crystal & space group & method & remark & magnetic moment [μB/atom] \\
\hline
VTa$_2$TiS$_8$ & #10 & r2SCAN+D3(BJ) & - & 0.16 \\
VHf$_3$S$_8$ & #166 & DFT-LDA & - & 0.08 \\
IrY$_2$O$_5$ & #2 & r2SCAN meta-GGA & the magnetic order is undecided & 0.12 \\
Pt$_7$Rh$_4$Ni & #164 & r2SCAN meta-GGA & - & 0.35 \\